DFT results

Formula; Symmetry; Case; Theory; Remark; Result; lab value
tetragonal Cs₂KZrOH₅; I4mm, #107; -; G0W0+BSE; -; "binding energy of the lowest direct exciton 2.068 eV; energy of the lowest bright exciton 3.776 eV; refractive index at 589 nm with excitons 1.766"; -
GaAl3P2Sb2; R3m; -; PBEsol; -; "elastic constant C44 29.85 GPa; Poisson's ratio (Hill average) 0.279; Vickers hardness (empirical estimate) 5.034 GPa; longitudinal speed of sound in a polycrystal 5.303 km/s; transverse speed of sound in a polycrystal 2.939 km/s; elastic Debye temperature 335.4 K"; -
orthorhombic ordered Al₀.₄Ga₀.₆As; Imm2, #44; -; r2SCANh; -; calculated band gap 1.96 eV; Al0.4Ga0.6As (alloy, F-43m): band gap 1.92 eV (film, 296 K, band-edge photoluminescence peak energy, composition by AES)
SrZn2Al6; P4/mmm; Ca substituting for Sr, 1 in 4; r2SCAN+SOC; -; substitution energy -0.14 eV; -
La₂Ni₃ contact on Si (001); -; -; r2SCAN with HSE06 band edges; this method failed its lab check; "electron barrier 0.35 eV; hole barrier 0.77 eV"; -
Bi2InS4I; C2/m; +3% biaxial strain in the (001) plane, other dimensions held; r2SCAN; -; "energy relative to the unstrained cell 13.61 meV/atom; mean in-plane stress, positive in tension 2.499 GPa"; -
La2NS; C2/m; -; r2SCAN; -; "nearest neighbours (La–N) 2.47 Å; nearest neighbours (La–S) 2.86 Å"; -
monoclinic Ba₂ThPuS₆; P2₁/c, #14; -; r2SCAN+rVV10 shifted to the HSE06 gap; -; "calculated onset above band gap 0.16 eV; onset of direct absorption at 10 per μm 2.65 eV; direct absorption at 589 nm 0.45 per μm; efficiency of an ideal solar cell 0.5 μm thick by direct absorption 17.5 %"; -
rhombohedral BaRh₂In; R3̄m, #166; -; r2SCAN; -; formation energy -0.40 eV/atom; -
tetragonal TlAlSe₂; I4/mcm, #140; positive charge carriers (holes); HSE06 + SOC; -; "Seebeck coefficient at 900 K (doping 1e+18 per cm³) 383 μV/K; Seebeck coefficient at 900 K (doping 1e+19 per cm³) 422 μV/K; Seebeck coefficient at 900 K (doping 1e+20 per cm³) 231 μV/K; Seebeck coefficient at 900 K (doping 1e+21 per cm³) 68 μV/K"; -
MgHg4SeTe4; Imm2; neutral Hg vacancy (site 4 of 4), 30-atom cell; HSE06; -; "calculated widest gap near the Fermi level 0.616 eV; calculated gap between filled and empty levels 0.000 eV"; -
Cr(BF4)2; C2/c; -; r2SCAN+U; -; magnetisation 0.35 T; -
Pb₃Nb gate electrode on amorphous HfO₂; -; -; r2SCAN with HSE06 band edges; "a learned potential made the glass; doubtful"; hole barrier 3.896 eV; -
monoclinic BaAl₂GeO₆; C2/c, #15; -; HSE06; -; "calculated least direct gap 5.98 eV; calculated band gap with spin-orbit coupling 5.85 eV"; -
PbS (100) on top of cubic ZrO₂ (111); -; -; r2SCAN+rVV10; -; "work of separation 0.516 J/m²; shortest distance across 2.53 Å; interface dipole -0.637 eV"; -
orthorhombic SrAg₂TiS₄; I222, #23; -; r2SCAN; -; "electron density of states mass 1.8 m_e; effective density of conduction states at 300 K 6e+19 per cm³; distance to the next conduction band 0.06 eV; hole mass 0.33 m_e; hole density of states mass 0.34 m_e; effective density of valence states at 300 K 5e+18 per cm³"; -
Cr2AlC; R-3m; -; r2SCAN; -; "unscreened plasma energy of free electrons 1.57 eV; least unscreened plasma energy over polarisations 1.02 eV; lowest plasmon 13.92 eV; plasmonic quality −ε1/ε2 at 633 nm 0.18; sunlight absorbed by an opaque piece 46 %; daylight through a 10 nm film 26 %"; -
monoclinic Ta₂PdS₆; C2/m, #12; Si atom occupying a S lattice site (Si_S) (site 3 of 3), 1/18 substitution; LDA; doubtful: it includes the strain energy of another functional's geometry; substitution energy 2.43 eV; -
tetragonal Pd₉SnSb₂; P4/mmm, #123; Sb-121 Mossbauer data; r2SCAN; -; "isomer shift against InSb (Sb) 0.53 mm/s; quadrupole coupling (Sb) -0.67 mm/s; field gradient Vzz (Sb) 1.52 ×10²¹ V/m²; field gradient's asymmetry (Sb) 0.00"; -
tetragonal SrGaN; P4/nmm, #129; -; r2SCAN; -; "absorption of a small sphere in water (400 to 700 nm) 23 μm²/μm³; absorption of a small sphere in water (700 to 1350 nm) 8.6 μm²/μm³"; -
tetragonal AgAuAl₂Te₄; I4̄2m, #121; -; r2SCAN+rVV10; without LO-TO splitting; highest zone-center phonon frequency 339 cm-1; -
orthorhombic BaIn₂RuO₆; Pnma, #62; -; r2SCAN; -; formation energy -1.83 eV/atom; -
triclinic C₁₂H₁₂CuN₁₀O₆; P1̄, #2; -; r2SCAN+rVV10; -; "energy above hull 492 meV/atom; cohesive energy 4.64 eV/atom; density 1.89 g/cm³"; -
BaScLiSSe2; Cmcm; -; LDA; doubtful: it includes the strain energy of another functional's geometry; formation energy -1.89 eV/atom; -
trigonal TiNb₃Ga₂C₂; P3m1, #156; -; r2SCAN; -; phonon energy below which half of the resistivity at 77 K lies 15 meV; -
Ti3SnN; Cmcm; -; r2SCAN; -; bulk modulus 147 GPa; -
Ni3Si4; R-3m; (10-11) surface, 9.3 Å film; r2SCAN+rVV10; -; work function 5.01 eV; -
Fm-3m Ag(100) on Fm-3m KH(100); -; -; r2SCAN+rVV10 with HSE06 band edges; this method failed a lab check: a barrier's change between two metals on one substrate; "electron barrier 0.656 eV; hole barrier 3.85 eV"; -
corundum Al₂O₃; -; diffusion of interstitial He, net charge 0; CCSD(T) embedded in RPA+; this method missed its lab check; migration barrier (in all three dimensions) 2.39 eV; -
tetragonal Cu₈Zn; I4/mmm, #139; -; r2SCAN; -; "elastic constant (C11) 255 GPa; elastic constant (C12) 77.3 GPa; elastic constant (C13) 139 GPa; elastic constant (C33) 193 GPa; elastic constant (C44) 87.4 GPa; elastic constant (C66) 26.6 GPa"; -
M'-type YbTaO₄; -; (010) surface, terminated by 2 O over Yb, from the bulk band edges; HSE06; -; surface ionization energy 8.83 eV; -
Pm-3m LaMg(100) on Pca21 CoAsS(010); -; -; r2SCAN+rVV10 with HSE06 band edges; this method failed a lab check: a barrier's change between two metals on one substrate; "electron barrier 0.766 eV; hole barrier 1.02 eV"; -